* sodium erbium sulfide (NaErS2) [R-3m], at 600 K: r2SCAN median group speed of heat-carrying modes in the direction of best heat conduction 1.6 km/s, median τ of heat-carrying phonons along the κ_max direction 3.9 ps
* 6R-PbI2 [R-3m], at 300 K: r2SCAN+rVV10 median speed of heat-carrying phonons along the lowest-κ direction 0.75 km/s, median phonon lifetime (heat-carrying modes, minimum-κ direction) 20 ps
* BN [P-6m2], at 300 K: r2SCAN+rVV10 median group speed of heat-carrying modes in the direction of best heat conduction 9.7 km/s, median τ of heat-carrying phonons along the κ_max direction 6.8 ps
* Dy(SeO3)Cl [Pnma], at 300 K: r2SCAN median group speed of heat-carrying modes in the direction of best heat conduction 2.2 km/s, median τ of heat-carrying phonons along the κ_max direction 6.1 ps
* lanthanum bismuth oxide (La3BiO3) [C2/m], at 300 K: r2SCAN median speed of heat-carrying phonons along the lowest-κ direction 1.3 km/s, median phonon lifetime (heat-carrying modes, minimum-κ direction) 15 ps
* LiBeBO3 [P-1], at 300 K: r2SCAN median group speed of heat-carrying modes in the direction of best heat conduction 3.5 km/s, median τ of heat-carrying phonons along the κ_max direction 11 ps
* cesium dysprosium molybdenum oxide (CsDyMo2O8) [P2/c], at 300 K: r2SCAN median group speed of heat-carrying modes in the direction of best heat conduction 1.4 km/s, median τ of heat-carrying phonons along the κ_max direction 1.3 ps
* Bi2TeO6 [P2_1/c], at 300 K: r2SCAN median group speed of heat-carrying modes in the direction of best heat conduction 1.7 km/s, median τ of heat-carrying phonons along the κ_max direction 14 ps
* KNiPS4 [P4_2/mnm], at 300 K: r2SCAN+rVV10 median group speed of heat-carrying modes in the direction of best heat conduction 2.2 km/s, median τ of heat-carrying phonons along the κ_max direction 1.6 ps
* gallium chromium selenide (GaCrSe3) [Cmc2_1], at 600 K: r2SCAN+rVV10 median group speed of heat-carrying modes in the direction of best heat conduction 1.8 km/s, median τ of heat-carrying phonons along the κ_max direction 13 ps
* Ti(AsO4)F [C2/c], at 300 K: r2SCAN median group speed of heat-carrying modes in the direction of best heat conduction 2.8 km/s, median τ of heat-carrying phonons along the κ_max direction 5.4 ps
* Ca3PI3 [I4_132], at 600 K: r2SCAN+rVV10 median speed of heat-carrying phonons 1.8 km/s